DFT results

Q: What does r²SCAN give for orthorhombic LuNi$_4$Si (Cmmm)?
A: The K$_0$ is 178 GPa.